DFT results

## Mg3Y2La [P4/mmm]
GGA-PBEsol results
remark: without LO-TO splitting
highest Γ-point phonon frequency: 224 cm⁻¹